Calculated properties

Al8CaCsLaMg8N16Sr (I-4)
functional: HSE06 hybrid DFT
theoretical band-gap energy: 3.53 eV

BeCdTe4Zn2 (P-4m2)
functional: r2SCAN meta-GGA
remark: doubtful
lattice thermal conductivity κ_L along c at 300 K: 4.822 W/m-K

GeRh2Ti (Fm-3m)
functional: vdW-DF3-opt2
theoretical band-gap energy: 0.00 eV

Ba2Bi2SSr2 (I4/mmm), valence-band holes
functional: r²SCAN + spin-orbit coupling
remark: The undoped crystal's own electrons and holes change the coefficient by 10 μV/K or more up to 10¹⁸ per cm³ at 600 K and up to 10¹⁹ at 900 K, and the second set's often at heavier doping and lower temperature too. Those values hang on the gap, and on giving electrons and holes the same relaxation time. r2SCAN usually makes a gap too narrow
thermoelectric power (TEP) at 600 K with doping of 1e+18 per cubic centimetre: 444 μV K⁻¹
thermoelectric power (TEP) at 600 K with doping of 1e+19 per cubic centimetre: 340 μV K⁻¹
thermoelectric power (TEP) at 600 K with doping of 1e+20 per cubic centimetre: 156 μV K⁻¹
thermoelectric power (TEP) at 600 K with doping of 1e+21 per cubic centimetre: 37 μV K⁻¹

CuAu-ordered CuInSe2
functional: r2SCAN meta-GGA
formation enthalpy: -0.56 eV/atom
measured: CuInSe2 (I-42d): formation enthalpy = -0.52 eV/atom

Cu2NbS4Tl (Ama2)
functional: r2SCAN meta-GGA
average electron effective mass: 1.40 mₑ

C2Ge3Pb3 (Pmm2)
functional: PET-OMat-S (machine-learned potential)
frequency of the lowest Γ-point optical mode (negative values denote imaginary frequencies): -33.54 cm^-1

Au7BaGe2 (Cmmm)
functional: r2SCAN meta-GGA
Ba 5d PDOS at E_F (states/eV/Ba atom): 0.19
Au 5d PDOS at E_F (states/eV/Au atom): 0.087
Ge 4s PDOS at E_F (states/eV/Ge atom): 0.058
Ge 4p PDOS at E_F (states/eV/Ge atom): 0.48

Zr2N (P42/mnm), (001) surface, ending in Zr2N over Zr2N
functional: r2SCAN meta-GGA
work function: 3.07 eV

GeHf3O8 (I-42m)
functional: r2SCAN meta-GGA
convex hull distance ΔE_hull: 12 meV atom⁻¹
cohesive energy (E_coh): 7.11 eV/atom
crystallographic density D_x: 9.43 g/cm3
heat of formation with spin-orbit effects included: -3.298 eV/atom

AlGaPdSr (R3m)
functional: r2SCAN meta-GGA
Sr 4d PDOS at E_F (states/eV/Sr atom): 0.57
Pd 4d PDOS at E_F (states/eV/Pd atom): 0.26
Ga 4s PDOS at E_F (states/eV/Ga atom): 0.041
Ga 4p PDOS at E_F (states/eV/Ga atom): 0.53
Al 3p PDOS at E_F (states/eV/Al atom): 0.52

La7Ni3 (P63mc)
functional: r2SCAN meta-GGA
λ_ep: 1.17
partial λ of the lowest three phonon branches relative to λ_tot: 18 %
superconducting critical temperature T_c: 5.6 K
anisotropic superconducting transition temperature: 5.6 K
T_c^McMillan: 5.5 K
Tc (Allen-Dynes): 5.9 K
measured: superconducting temperature = 2.4 K (single crystal, resistivity and specific heat)